Compound, Method, Remark, Result
bilayer with phosphorene on top of GaS, r²SCAN+rVV10 with HSE06 band edges, this method failed a lab check: barrier for holes, valence band discontinuity ΔEv (positive if higher in GaS) -1.43 eV
PtTeSe on GaGeTe, r²SCAN+rVV10 with HSE06 band edges, this method failed a lab check: barrier for holes, valence band discontinuity ΔEv (positive if higher in GaGeTe) 0.143 eV